Calculated properties

BaGaAl3 (space group I4mm) | r2SCAN | reflectance (λ = 450 nm): 63 % | reflectance (λ = 550 nm): 61 % | reflectance (λ = 633 nm): 58 % | reflectance (λ = 650 nm): 57 %
Sr2Pd4Sn3Ge (space group P-4m2) | r2SCAN | reflectance (λ = 450 nm): 45 % | reflectance (λ = 550 nm): 67 % | reflectance (λ = 633 nm): 73 % | reflectance (λ = 650 nm): 74 %